At the PET-OMat-S (machine-learned potential) level, hexagonal La2O3 [P-3m1] shows a volume of the conventional unit cell (5 atoms) of 82.94 Å³.

According to B3LYP, Sr2YbNbO6 [P21/c] has a unit-cell volume (20 atoms) of 282.8 Å³ and a volume per atom of 14.14 Å³.

According to DFT (r2SCAN), SrCaCuGa [Amm2] has a unit-cell volume (Z = 2) of 221.8 Å³.

At the PBEsol+D3(BJ) level, Cs2Se [P63/mmc] shows a unit-cell volume (6 atoms) of 219.5 Å³.

According to DFT (LDA), PdAg2 [I4/mmm] has a cell volume (Z = 2) of 91.91 Å³.

According to optB88-vdW, half-Heusler CuMgBi has a unit cell volume of 265.3 Å³ and a number of formula units Z of 4.

At the DFT-PBEsol level, PbSiC [P-3m1] shows a cell volume V of 125.5 Å³, a number of formula units Z of 2 and a volume per atom of 20.92 Å³.

According to DFT (r2SCAN), Zn(HSO4)2 [P21/c] has a unit cell volume (26 atoms) of 290.2 Å³.

According to PET-OMat-S (machine-learned potential), MgYCuP2 [P3m1] has a unit cell volume (5 atoms) of 95.35 Å³.

According to rev-vdW-DF2, Te2PtS6 [C2/m] has a unit cell volume (18 atoms) of 419.6 Å³ and a volume per atom of 23.31 Å³.

At the DFT-PBEsol level, SrTl [Pm-3m] shows a volume of the unit cell of 64.94 Å³, a number of formula units Z of 1 and a volume per atom of 32.47 Å³.

According to DFT (r2SCAN), Mg5Zr [C2/m] has a volume of the conventional unit cell of 268.8 Å³ and a number of formula units Z of 2.

At the MACE-MPA-0 (machine-learned potential) level, Ru3P2 [P-3m1] shows a unit cell volume of 69.64 Å³ and a number of formula units Z of 1.

According to HISS, YRu2SiP [I4mm] has a cell volume (Z = 2) of 156.2 Å³.

At the PBE+D3 level, ScMn2 Laves phase shows a conventional cell volume (Z = 4) of 162.8 Å³ and a volume per atom of 13.57 Å³.

According to DFT-PBEsol, Cs2CeI6 [Fm-3m] has a cell volume of 1619 Å³ and a number of formula units Z of 4.

According to PET-OMat-S (machine-learned potential), GaP [R-3m] has a unit cell volume (hexagonal axes) of 252.9 Å³, a number of atoms in the cell of 12 and a volume per atom of 21.07 Å³.

At the revPBE level, Pr2Te4O11 [C2/c] shows a cell volume (Z = 4) of 1189 Å³ and a volume per atom of 17.49 Å³.

According to DFT (r2SCAN), Sn3Ge2Pb7 [P3m1] has a unit-cell volume (12 atoms) of 443.8 Å³ and a volume per atom of 36.98 Å³.

At the optB88-vdW level, RhRu [Pm-3m] shows a volume of the unit cell of 29.08 Å³, a number of formula units Z of 1 and a volume per atom of 14.54 Å³.

According to DFT (r2SCAN), chalcopyrite MgGeP2 has a volume of the unit cell of 351.9 Å³, a number of atoms in the cell of 16 and a volume per atom of 21.99 Å³.

At the MACE-MPA-0+D3(BJ) (machine-learned potential) level, Al7InGa2P10 [Pm] shows a volume of the unit cell of 414.4 Å³ and a number of atoms in the cell of 20.

According to SCAN+rVV10, Tl7InS4 [P3m1] has a cell volume (12 atoms) of 351.2 Å³.

At the DFT-PBEsol level, La2TiN2S2 [I4/mmm] shows a conventional cell volume (Z = 2) of 238.0 Å³ and a volume per atom of 17.00 Å³.